DFT-r2SCAN gives PtMgY2O6 (P21/c, No. 14) (remark: without LO-TO splitting) a highest Γ-point phonon frequency of 661 cm^-1.

r2SCAN+rVV10 predicts that the tetragonal InBi (001)/orthorhombic TiP2S6 (110) interface has a shortest distance across the interface of 3.20 Å and an interface dipole of -0.96 eV.

DFT-r2SCAN gives GaTaPd2 (P4/mmm, No. 123) a calculated Eg (with SOC) of 0.00 eV.

r2SCAN+rVV10 predicts that EuO4N (Aem2, No. 39) has an in-plane hole effective mass of 1.7 m_e, a density of states effective mass of holes of 2.4 m_e, an effective valence band density of states (300 K) of 9.3e+19 cm⁻³, an energy offset ΔE to the next same-spin valence band of 0.10 eV and a depth of the opposite-spin valence-band top below the VBM of 0.97 eV.

r2SCAN+DMFT at 600 K with a fixed double counting predicts that Mo3KTe3 (P63/m, No. 176) has a minimum of the magnetic-ion character at the VBM and at the CBM (DMFT, 0 if gapless or if the gap is set by a wide band) of 0.00 %.

DFT-r2SCAN gives In4AsP3 (P-43m, No. 215) a fixed-lattice dE_CBM/dT at room temperature of -0.11 meV/K, a CBM ZPR (fixed lattice) of -16 meV and an electron–phonon renormalisation of the conduction band minimum at room temperature with fixed lattice parameters of -40 meV.

DFT-r2SCAN predicts that PtPdNiHf (Pmmm, No. 47) has a mean imaginary dielectric constant ε₂ due to interband transitions at wavelengths of 800 to 2500 nm of 9.7.

DFT-r2SCAN gives Sm2CF2 (P-3m1, No. 164) (remark: 4f levels left out) a calculated direct band gap of 1.26 eV.

r2SCAN+rVV10 gives PaNaBrCl4 (C2/m, No. 12) an absolute local spin moment on Pa including SOC of 0.85 μ_B.

sX-LDA gives Sn2HfSiO6 (R3) (-1% biaxial strain in the (0001) plane) a calculated energy band gap of 2.20 eV.

In the lab, PbMg2 (Fm-3m) shows a shear modulus of 28.3 GPa, a Young's modulus of 68.2 GPa, a Poisson's ratio of 0.21, a C11 of 71.7 GPa and a C12 of 22.1 GPa. HSEsol predicts that PbMg2 (Fm-3m, No. 225) has an effective isotropic shear modulus μ of 32.4 GPa, an isotropic modulus of elasticity E of 78.2 GPa, an isotropic Poisson ratio ν of 0.207, an elastic stiffness constant C11 of 82.3 GPa, an elastic stiffness constant C12 of 25.5 GPa and an elastic stiffness constant C13 of 25.5 GPa.

DFT-HSE06 gives Cs2BiOF5 (I4mm) (on the lattice of Cs2VOF5) a calculated smallest direct gap of 3.497 eV.

DFT-r2SCAN predicts that Ba2Pt5Ga4 (Fmmm) has a plasma frequency ωp of 3.01 eV, a root mean square (RMS) electron velocity on the Fermi surface of 4.95 ×10⁵ m/s, a λ × ρ0 of 29.5 ×10⁻¹⁶ Ω m², an ωp,min of 2.06 eV, a maximum plasma frequency of 3.88 eV and a resistivity scaling figure of merit ρλ for the best axis of 19.0 ×10⁻¹⁶ Ω m².

r2SCAN+rVV10 predicts that AcAgRb2Br6 (P21/c, No. 14) has an average Rb Bader charge of 0.85 e, an average Ag Bader charge of 0.56 e, an average Ac Bader charge of 2.14 e and an average Br Bader charge of -0.73 e.

DFT-r2SCAN predicts that Pd2Co7La3 (R-3m, No. 166) has an average La Bader charge of 1.23 e, an average Co Bader charge of -0.34 e and an average Pd Bader charge of -0.67 e.

r2SCAN+rVV10 predicts that ScNaPo2 (R-3m, No. 166) has a Bader volume averaged over Na sites of 10.3 Å³, a Bader volume averaged over Sc sites of 12.6 Å³ and a Bader volume averaged over Po sites of 50.0 Å³.

r2SCAN with spin–orbit coupling predicts that electrons in Mg2Si2As3P (C2) has a thermoelectric power at 900 K and a carrier density of 1e+18 cm⁻³ of -543 μV/K, a thermoelectric power at 900 K and a carrier density of 1e+19 cm⁻³ of -349 μV/K, a thermoelectric power at 900 K and a carrier density of 1e+20 cm⁻³ of -187 μV/K and a thermoelectric power at 900 K and a carrier density of 1e+21 cm⁻³ of -89 μV/K.

DFT-r2SCAN gives Ga5P2Sb3 (Imm2) (remark: without LO-TO splitting) a highest Γ-point phonon frequency of 358 cm^-1.

DFT-r2SCAN predicts that CoMnScSi2 (P4/nmm, No. 129) has an elastic shear modulus of 92 GPa and a tensile modulus of 229 GPa.

DFT-r2SCAN predicts that Nb2Pt9Cu (P4/mmm) has a CIELAB lightness L* of 84, a CIELAB a* of 0.00, a yellowness (b*) of 2 and a chroma in the CIE L*a*b* colour space of 2.

r2SCAN with spin–orbit coupling gives C10H10Br2CdN2 (Pnnm) an energy separation of the spin-split valence bands of 0.00 meV, a valence-band spin-splitting coefficient α of 0.00 eV Å, a spin splitting ΔCB of 0.00 meV and a SOC-induced spin-splitting parameter α (conduction band) of 0.00 eV Å.

r2SCAN+rVV10 predicts that glassy HfO2–Ta2O5–MgO–Al2O3 (59 mol% HfO2, 13.9 mol% Ta2O5, 20.5 mol% MgO, 6.6 mol% Al2O3) (remark: a learned potential made the glass) has a mean Z*_Al of 3.04 e, a mean Z*_Hf of 4.96 e, a mean Z*_Mg of 2.24 e, a mean Z*_O of -2.36 e and a mean Z*_Ta of 5.69 e.

HSE06 with spin–orbit coupling gives hole-type charge carriers in Hf2Ba3O7 (I4/mmm, No. 139) a thermoelectric power at 600 K and a carrier density of 1e+18 cm⁻³ of 824 μV/K, a thermoelectric power at 600 K and a carrier density of 1e+19 cm⁻³ of 625 μV/K, a thermoelectric power at 600 K and a carrier density of 1e+20 cm⁻³ of 427 μV/K and a thermoelectric power at 600 K and a carrier density of 1e+21 cm⁻³ of 231 μV/K.

DFT-PBEsol gives Ca2SrSb2 (P-3m1, No. 164) (remark: without LO-TO splitting) a highest Γ-point phonon frequency of 191 cm^-1.